Calculated properties

We ran r2SCAN+D4 on α-VTeO4 [P21/c] (remark: the magnetic order is undecided) and found that its total magnetic moment per formula unit is 1.00 μB.

We ran r2SCAN meta-GGA on Mn₃CuLi₂O₈ [Cm, no. 8] (remark: the magnetic order is undecided) and found that its total magnetic moment per formula unit is 8.00 μB.

When MoTeS₄ [P2/m, no. 10] is calculated with OFR2 (remark: another spin order may be lower), the total magnetic moment per formula unit is 2.00 μB.

When TiSi₂C₂Sn [Imm2, no. 44] is calculated with optB88-vdW (remark: another spin order may be lower), the total magnetic moment per formula unit is 1.01 μB.